First-principles data

LuSBr in Pmmn, orthorhombic by r²SCAN+rVV10 => lutetium phonon band centre 105 cm⁻¹, sulfur phonon band centre 251 cm⁻¹, bromine phonon band centre 109 cm⁻¹
orthorhombic LiCuVO₄ by r2SCAN => lithium phonon band centre 315 cm⁻¹, copper phonon band centre 203 cm⁻¹, vanadium phonon band centre 399 cm⁻¹, oxygen phonon band centre 437 cm⁻¹
MgCd₂S₃ in Imm2, orthorhombic by r2SCAN => magnesium phonon band centre 258 cm⁻¹, cadmium phonon band centre 99 cm⁻¹, sulfur phonon band centre 245 cm⁻¹
Rb2LiLa(BO3)2 in P21/c by r2SCAN => rubidium phonon band centre 83 cm⁻¹, lithium phonon band centre 473 cm⁻¹, lanthanum phonon band centre 139 cm⁻¹, boron phonon band centre 895 cm⁻¹, oxygen phonon band centre 439 cm⁻¹
HfSiS in P4/nmm, tetragonal by r2SCAN => mean vibrational frequency 246 cm⁻¹, Debye temperature from the mean phonon frequency 471 K, width of the widest forbidden frequency range between phonon bands 41 cm⁻¹, zero-point vibrational energy (ZPVE) 45.7 meV per atom, heat capacity per unit mass at constant volume and 298 K 0.276 J/g·K
GeS in P6₃mc, hexagonal by r²SCAN+rVV10 => germanium phonon band centre 137 cm⁻¹, sulfur phonon band centre 235 cm⁻¹
YNi₅ in P6/mmm, hexagonal by r2SCAN => yttrium phonon band centre 136 cm⁻¹, nickel phonon band centre 197 cm⁻¹
Ca₂V₃O₈ in P6₃, hexagonal by r²SCAN+U => calcium phonon band centre 235 cm⁻¹, vanadium phonon band centre 278 cm⁻¹, oxygen phonon band centre 431 cm⁻¹